DFT results

The (103) surface of Ba2TeF2 in I4/mmm was studied in r2SCAN+rVV10, where its surface energy equals 0.5 J/m². tetragonal LaCoIrGe$_2$ in I$\bar{4}$m2 was studied in r²SCAN, where its states at Fermi level with spin-orbit coupling equals 0.55 per eV per atom.